crystal  symmetry  method  remark  result
CoPt6Fe5  Cmmm  DFT (PBEsol)  -  unit cell volume 320.4 Å³; number of formula units Z 2
LiLaMg2  P4/mmm  DFT (PBEsol)  -  unit cell volume (4 atoms) 99.08 Å³
SrAuSn2  Cmcm  PET-MAD-S 1.6 (machine-learned potential)  -  unit cell volume 444.4 Å³; number of formula units Z 4; volume per atom 27.77 Å³
HfZrSnSe6  R3  r2SCAN+rVV10  -  unit cell volume (hexagonal axes) 703.2 Å³; number of atoms in the cell 27
Mg2Sb2O5  C2/c  DFT (PBE)  -  unit cell volume 669.6 Å³; number of atoms in the cell 36; volume per atom 18.60 Å³
Al4TeS3Se2  Cm  PET-MAD-S 1.6 (machine-learned potential)  -  unit cell volume 538.1 Å³; number of formula units Z 2
Ag2GaAlS4  Aem2  PET-MAD-S 1.6 (machine-learned potential)  -  unit cell volume 691.8 Å³; number of formula units Z 4; volume per atom 21.62 Å³
Y2Ga2AlSb5  R3m  PET-MAD-S 1.6 (machine-learned potential)  -  unit cell volume (hexagonal axes, 30 atoms) 1017 Å³
Hg3Zn3SeTe5  P3m1  PET-OMAD-S (machine-learned potential)  -  unit cell volume (12 atoms) 362.9 Å³; volume per atom 30.25 Å³
MnPd3Al4  P4/mmm  MACE-MPA-0 (machine-learned potential)  -  unit cell volume (Z = 1) 111.6 Å³
CeB6  Pm-3m  revPBE+U  -  unit cell volume (7 atoms) 70.85 Å³
Hf2VRu  P4/mmm  SevenNet-l3i5 (machine-learned potential)  not the ground state  unit cell volume (Z = 1) 68.76 Å³
AlCo3  R-3m  EAM (force field)  -  unit cell volume (hexagonal axes, Z = 9) 443.5 Å³
Hf6NiSb2  P-62m  BEEF-vdW  -  unit cell volume 186.7 Å³; number of formula units Z 1; volume per atom 20.74 Å³
PtAl4  I4/mmm  DFT (PBEsol)  -  unit cell volume 154.9 Å³; number of formula units Z 2
RhCu4Al5  P4/m  hybrid DFT (HSE06)  -  unit cell volume 131.8 Å³; number of atoms in the cell 10; volume per atom 13.18 Å³
Na2InNbO4  I-42m  DFT (PBEsol)  -  unit cell volume 258.8 Å³; number of atoms in the cell 16
Ra2CeO4  I4/mmm  DFT (r2SCAN)  -  unit cell volume 279.0 Å³; number of formula units Z 2; volume per atom 19.93 Å³
TiTa2C2  Immm  r2SCAN+D3(BJ)  -  unit cell volume (10 atoms) 125.6 Å³
In4P2AsSb  I-4  DFT (r2SCAN)  -  unit cell volume 457.2 Å³; number of atoms in the cell 16
MgMn2O8  P-3m1  r2SCAN+D3(BJ)  -  unit cell volume 149.1 Å³; number of formula units Z 1
ZrNbCGe  P-3m1  PET-OMat-S (machine-learned potential)  -  unit cell volume (Z = 2) 124.2 Å³
CuB3As2S2  Pmn2_1  DFT (r2SCAN)  -  unit cell volume 224.3 Å³; number of atoms in the cell 16; volume per atom 14.02 Å³
Ca2HgZnS4  I-42m  r2SCAN+rVV10  -  unit cell volume 419.0 Å³; number of formula units Z 2
Sr3LaAl8  Cmcm  DFT (r2SCAN)  -  unit cell volume (48 atoms) 1191 Å³
CsPaO3  Cmcm  r2SCAN+rVV10  -  unit cell volume (Z = 4) 396.8 Å³
CaHg  R-3m  DFT (PBEsol)  -  unit cell volume (hexagonal axes) 154.9 Å³; number of formula units Z 3
ScTiN2  Fd-3m  DFT (r2SCAN)  -  unit cell volume 658.6 Å³; number of atoms in the cell 64
FeNiB  Ima2  DFT (PBEsol)  -  unit cell volume (12 atoms) 103.5 Å³; volume per atom 8.626 Å³
TiMo2Pt  F-43m  DFT (r2SCAN)  -  unit cell volume (16 atoms) 248.3 Å³
ScAlO3  C2/m  SevenNet-0 (machine-learned potential)  -  unit cell volume 213.0 Å³; number of atoms in the cell 20; volume per atom 10.65 Å³
Sn3SiO8  Cmmm  DFT (PBEsol)  -  unit cell volume 264.4 Å³; number of formula units Z 2